Simulation summary

Crystal & Symmetry & Case & Method & Lowest zone-centre optic mode frequency (negative when imaginary) [cm-1] \\
\hline
B2 TiRu & Pm$\bar{3}$m & under +2.25% shear between [001] and [110] & DFT (PBEsol) & 223.5 \\